Computed values

tetragonal Ag2 Pd1 Y1 (space group I4/mmm); r2SCAN meta-GGA; NN Ag–Ag separation 2.87 Å; nearest-neighbour Y–Pd distance 2.87 Å
rhombohedral As2 Ba1 Cd2 O8 (space group R-3); r2SCAN meta-GGA; nearest-neighbour As–O distance 1.66 Å; nearest-neighbour Cd–O distance 2.25 Å; nearest-neighbour Ba–O distance 2.95 Å
BaAgIn2Sn (space group I4mm); r2SCAN meta-GGA; nearest-neighbour Ag–Sn distance 2.79 Å; nearest-neighbour Ag–In distance 2.85 Å; nearest-neighbour Ba–Sn distance 3.65 Å
KBa2PaO5 (space group Immm); r2SCAN meta-GGA; nearest-neighbour Pa–O distance 2.18 Å; nearest-neighbour Ba–O distance 2.57 Å; nearest-neighbour K–O distance 3.27 Å
monoclinic Fe2 Mg3 Y4 (space group P2/m); r2SCAN meta-GGA; NN Fe–Fe separation 2.19 Å; nearest-neighbour Y–Fe distance 2.80 Å; nearest-neighbour Mg–Fe distance 3.10 Å
orthorhombic Ge6 Hf1 Mn4 (space group Fmm2); r2SCAN meta-GGA; nearest-neighbour Mn–Ge distance 2.33 Å; nearest-neighbour Hf–Ge distance 2.91 Å
monoclinic Br4 Cs1 Ti1 (space group C2/c); r²SCAN+U+rVV10; nearest-neighbour Ti–Br distance 2.49 Å; nearest-neighbour Cs–Br distance 3.50 Å
orthorhombic Ba1 Na2 Si4 (space group Ima2); r2SCAN meta-GGA; NN Si–Si separation 2.38 Å; nearest-neighbour Na–Si distance 2.90 Å; nearest-neighbour Ba–Si distance 3.27 Å
orthorhombic Ge1 Ni5 P2 (space group Immm); r2SCAN meta-GGA; nearest-neighbour Ni–P distance 2.18 Å; nearest-neighbour Ni–Ge distance 2.52 Å
perovskite CaCoH3; r2SCAN meta-GGA; nearest-neighbour Co–H distance 1.76 Å; nearest-neighbour Ca–H distance 2.49 Å
hexagonal Mo4 Rh1 Zr9 (space group P6_3/mmc); r2SCAN meta-GGA; nearest-neighbour Zr–Rh distance 2.66 Å; NN Mo–Mo separation 2.70 Å; nearest-neighbour Zr–Mo distance 2.91 Å
Ti4VFe (space group C2/m); r2SCAN meta-GGA; nearest-neighbour Ti–Fe distance 2.48 Å; nearest-neighbour Ti–V distance 2.68 Å
orthorhombic F8 Hg1 Li2 Rh1 (space group Cmmm); r2SCAN meta-GGA; nearest-neighbour Rh–F distance 1.89 Å; nearest-neighbour Li–F distance 1.95 Å; nearest-neighbour Hg–F distance 2.08 Å
Sc2FeAl3 (space group P63/mmc); r2SCAN meta-GGA; nearest-neighbour Fe–Al distance 2.60 Å; nearest-neighbour Sc–Al distance 3.01 Å
Li2Sr2PuN4 (space group C2/m); r2SCAN meta-GGA; nearest-neighbour Li–N distance 1.94 Å; nearest-neighbour Pu–N distance 2.11 Å; nearest-neighbour Sr–N distance 2.71 Å
orthorhombic B4 Rh5 Sc2 (space group Fmmm); r2SCAN meta-GGA; nearest-neighbour Rh–B distance 2.07 Å; nearest-neighbour Sc–B distance 2.88 Å